Computed values

With r²SCAN, we obtain for intermetallic Ti4Ru5Ga (P4/mmm) a PDOS(E_F) of titanium 3d orbitals per eV per atom of Ti of 0.17, a PDOS(E_F) of ruthenium 4d orbitals per eV per atom of Ru of 0.14, a PDOS(E_F) of gallium 4s orbitals per eV per atom of Ga of 0.005 and a PDOS(E_F) of gallium 4p orbitals per eV per atom of Ga of 0.15.

With r2SCAN+U, we obtain for potassium lead uranium chloride (KPb2UCl8) (P2/m) an atomic volume of 33.3 A^3/atom.